DFT results

| formula | space group | method | result |
|---|---|---|---|
| MoSiC2 | P-4m2 | PET-OMAD-S (machine-learned potential) | unit-cell volume (4 atoms) 45.99 Å³; volume per atom 11.50 Å³ |
| orthorhombic TiMoPt2Al4 | Pmmm | vdW-DF2 | unit-cell volume (8 atoms) 130.3 Å³ |
| rhombohedral lithium niobate (LiNbO3) | R3m | PET-OMat-S (machine-learned potential) | unit-cell volume (hexagonal axes, Z = 3) 195.6 Å³ |
| trigonal PSe2 | P-3m1 | optB86b-vdW | unit-cell volume (Z = 1) 64.23 Å³; volume per atom 21.41 Å³ |
| monoclinic Fe3Ni7 | C2/m | EAM (force field) | unit-cell volume (Z = 2) 208.2 Å³ |
| orthorhombic TiTaIrPtSi2 | Pmm2 | HSE06 | unit-cell volume 101.6 Å³; number of atoms in the cell 6; volume per atom 16.94 Å³ |
| orthorhombic CuSbTe | Pnma | MACE-MPA-0 (machine-learned potential) | unit-cell volume 354.9 Å³; number of formula units Z 4; volume per atom 29.58 Å³ |
| orthorhombic CaYPt2 | Amm2 | PBEsol | unit-cell volume 174.2 Å³; number of formula units Z 2 |